crystal; space group; case; theory; remark; result
C12H15NO5S; P21; -; r2SCAN+rVV10; -; "electrons per atom (filled shells, C 2p) 2.8; band centre from the valence band top (filled shells, C 2p) -4.66 eV; electrons per atom (filled shells, H 1s) 0.7; band centre from the valence band top (filled shells, H 1s) -5.37 eV; electrons per atom (filled shells, O 2p) 4.6; band centre from the valence band top (filled shells, O 2p) -3.80 eV"
CoGe2 (110) (Cmce) covered by PtSi (100) (Pnma); -; -; r2SCAN+rVV10; -; "work of separation 2.97 J/m²; shortest distance across 2.25 Å; contact potential 0.38 eV"
SmCsSiS4; P212121; silicon antisite on the sulfur site (Si_S), 4a position with (x, y, z) = (0.12, 0.07, 0.22); r2SCAN+rVV10 with HSE06 band edges; 4f levels left out; "transition level above valence band (+2/+1) 1.42 eV; transition level below conduction band (+2/+1) 2.40 eV; transition level above valence band (+1/0) 1.81 eV; transition level below conduction band (+1/0) 2.01 eV; transition level above valence band (-1/-2) 3.03 eV; transition level below conduction band (-1/-2) 0.79 eV"
ZrRu2Ge; Fm-3m; -; DFT (r2SCAN); -; "rms displacement along one axis at 298 K (Ru) 0.057 Å; rms displacement along one axis at 298 K (Zr) 0.055 Å; rms displacement along one axis at 298 K (Ge) 0.067 Å"
LaNiO4; P-1; -; r2SCAN+U; -; "quadrupole coupling size (Ni) 36.7 MHz; highest NQR line (Ni) 18.6 MHz"
Sn3F8; P21/c; sulfur replacing fluorine (S_F), at (0.31, 0.04, 0.14) on a 4e lattice site; r2SCAN+rVV10 with HSE06 band edges; -; "unpaired electrons (charge +3) 0.00; unpaired electrons (charge +2) 1; unpaired electrons (charge +1) 0.00; unpaired electrons (charge 0) 1; unpaired electrons (charge -1) 0.00"
Cd4BeSe5; I-4; constrained to the BeHg4Se5 lattice; DFT (PBEsol); -; theoretical smallest direct gap 0.901 eV
Zr6As2S; C2/m; -; DFT (r2SCAN); -; "interband ε2 (3 eV) 12; interband ε2 (5 eV) 9.6"